First-principles data

We ran r2SCAN on PbGe$_2$F$_6$ (C2/m, #12) and found that its calculated band gap is 3.66 eV.
When Ti$_2$CuGe$_2$ (C2/m, #12) is calculated with r2SCAN, the mean interband ε2 from 800 to 2500 nm is 31.
When SrZn$_2$Ge$_2$ (P4/nmm, #129) is calculated with r2SCAN, the interband ε2 (3 eV) is 20 and the interband ε2 (5 eV) is 7.1.
When Ba$_2$Ti$_6$O$_{11}$N$_2$ (Cm, #8) is calculated with r2SCAN, the elastic constant (C11) is 182 GPa, the elastic constant (C12) is 111 GPa, the elastic constant (C13) is 83.7 GPa, the elastic constant (C22) is 311 GPa, the elastic constant (C23) is 92.7 GPa and the elastic constant (C33) is 278 GPa.